MgZn(CN2)2 (R-3m) / r2SCAN+rVV10 / enthalpy of formation -0.46 eV atom⁻¹
Hf6Pd3Au4Sn7 (R3) / DFT-r2SCAN / enthalpy of formation -0.58 eV atom⁻¹
AgSbP2Se6 (R3) / r2SCAN+rVV10 / enthalpy of formation -0.19 eV atom⁻¹
trigonal IrRu (No. 164) / optB88-vdW / enthalpy of formation -0.02 eV atom⁻¹
hexagonal Ba₂CoMnO₆ (No. 186) / r2SCAN+U / enthalpy of formation -2.19 eV atom⁻¹
rhombohedral PbS₂Sn (No. 166) / DFT-PBE / enthalpy of formation -0.48 eV atom⁻¹
Be7SiN6 (Pc) / DFT-r2SCAN / enthalpy of formation -1.23 eV atom⁻¹
monoclinic I₄ThZr (No. 11) / r2SCAN+rVV10 / enthalpy of formation -1.13 eV atom⁻¹
W4Ti (R-3m) / PET-OMAD-S (machine-learned potential) / enthalpy of formation -0.09 eV atom⁻¹
monoclinic BrClO₄Sr (No. 8) / DFT-r2SCAN / enthalpy of formation -0.81 eV atom⁻¹
NbAl (Fd-3m) / DFT-PBE / enthalpy of formation -0.07 eV atom⁻¹
trigonal GaN₂Sc (No. 156) / PET-OMat-S (machine-learned potential) / enthalpy of formation -1.05 eV atom⁻¹
orthorhombic Li₂MgO₂ (No. 60) / DFT-r2SCAN / enthalpy of formation -2.22 eV atom⁻¹
EuBi2O4 (C2/m) / r2SCAN+rVV10 / enthalpy of formation -1.91 eV atom⁻¹
orthorhombic CrMgO₄ (No. 63) / r2SCAN+U / enthalpy of formation -2.21 eV atom⁻¹; vs lab value: CrMgO4 (phase not stated): formation enthalpy -321.1 kcal/mol (298 K)
Cs2Zn3N2S (P21/m) / DFT-r2SCAN / enthalpy of formation -0.42 eV atom⁻¹
hexagonal S₂ScTl (No. 194) / r2SCAN+rVV10 / enthalpy of formation -1.61 eV atom⁻¹
cubic CdLi₂Zn (No. 216) / r2SCAN+rVV10 / enthalpy of formation -0.20 eV atom⁻¹
rhombohedral AgO₃Ta (No. 167) / DFT-r2SCAN / enthalpy of formation -2.24 eV atom⁻¹
trigonal CdMg₅S₆ (No. 157) / r2SCANh / enthalpy of formation -1.54 eV atom⁻¹
LiCuO2 (I41/a) / HSEsol / enthalpy of formation -1.06 eV atom⁻¹
rhombohedral B₄CrV (No. 160) / DFT-PBEsol / enthalpy of formation -0.56 eV atom⁻¹
CdB7N7 (P-6) / r2SCAN+D4 / enthalpy of formation -1.21 eV atom⁻¹
Ga2SeS (P3m1) / r2SCAN+D4 / enthalpy of formation -0.71 eV atom⁻¹
triclinic AsHgO₄Zn (No. 2) / r2SCAN+rVV10 / enthalpy of formation -1.29 eV atom⁻¹
monoclinic Cl₂·2H₂O (No. 14) / r2SCAN+D4 / enthalpy of formation -0.81 eV atom⁻¹
Ca2YNbO6 (P21/c) / DFT-r2SCAN / enthalpy of formation -3.40 eV atom⁻¹
CaScTaN3 (P3m1) / r2SCAN+rVV10 / enthalpy of formation -1.69 eV atom⁻¹
monoclinic Se₇Sn₄Sr₃ (No. 5) / r2SCAN+rVV10 / enthalpy of formation -1.26 eV atom⁻¹
Ba2SbCl (Pnma) / r2SCAN+rVV10 / enthalpy of formation -1.94 eV atom⁻¹
tetragonal AlCuTi₂ (No. 123) / DFT-PBE / enthalpy of formation -0.25 eV atom⁻¹
α-quartz O₂Si (No. 152) / revPBE+D3(BJ) / enthalpy of formation -2.71 eV atom⁻¹; vs lab value: formation enthalpy -911 kJ/mol (α-quartz, 298 K)